We ran derived from AMSET without the carriers' screening of phonons (r2SCAN's bands fitted to HSE06's, with spin-orbit coupling), and from the phonons' Boltzmann equation (r2SCAN+rVV10) on Ba3 Ce1 Se7 (space group #44) and found that its figure of merit zT at 600 K and optimal electron doping, with κl scaled from its 300 K value is 0.030.
When Au1 Cu2 Ta1 Te4 (space group #111) (temperature: 300) is calculated with derived from AMSET without the carriers' screening of phonons (r2SCAN's bands fitted to HSE06's, with spin-orbit coupling), and from the phonons' Boltzmann equation (r2SCAN), the figure of merit zT at 600 K and optimal electron doping, with κl scaled from its 300 K value is 0.57.